- CaAu2Zn2In (No. 164): DFT-r2SCAN ħω_p (intraband, unscreened) 6.78 eV, smallest principal Drude plasma energy ħω_p 5.11 eV, lowest bulk plasmon energy 11.00 eV, plasmonic quality factor −ε1/ε2 at 633 nm 0.68, solar absorptance αs (opaque) 27 %, daylight transmittance of a 10 nm film 24 %
- Ti5PdZn2 (I4/mmm): DFT-r2SCAN ħω_p (intraband, unscreened) 3.12 eV, smallest principal Drude plasma energy ħω_p 0.91 eV, lowest bulk plasmon energy 14.19 eV, plasmonic quality factor −ε1/ε2 at 633 nm 0.19, solar absorptance αs (opaque) 40 %, daylight transmittance of a 10 nm film 28 %
- BiRh2O5 (No. 62): DFT-r2SCAN ħω_p (intraband, unscreened) 1.89 eV, smallest principal Drude plasma energy ħω_p 1.15 eV, lowest bulk plasmon energy 9.66 eV, solar absorptance αs (opaque) 70 %, daylight transmittance of a 10 nm film 57 %, spectral width of the hyperbolic regime 0.00 eV
- Zr4InSnC2 (No. 187): DFT-r2SCAN ħω_p (intraband, unscreened) 3.87 eV, smallest principal Drude plasma energy ħω_p 2.63 eV, lowest bulk plasmon energy 16.05 eV, solar absorptance αs (opaque) 47 %, daylight transmittance of a 10 nm film 27 %, spectral width of the hyperbolic regime 0.00 eV